DFT results

At the r2SCAN level, Na6IF12 (space group R-3, #148) shows a net spin moment with SOC of 1.00 μB per formula unit. At the r2SCAN level, AgNp4O12 (space group P-1, #2) shows a net spin moment with SOC of 0.91 μB per formula unit. At the r2SCAN level, Ti5WCo4 (space group P4/mmm, #123) shows a net spin moment with SOC of 2.90 μB per formula unit. According to r2SCAN, K3BaAc2O6 (space group C2/m) has a net spin moment with SOC of 0.79 μB per formula unit. At the r2SCAN level, PaPtBe (space group P63/mmc, #194) shows a net spin moment with SOC of 0.00 μB per formula unit. According to r2SCAN, K2PuOs3O12 (space group C2, #5) has a net spin moment with SOC of 0.35 μB per formula unit.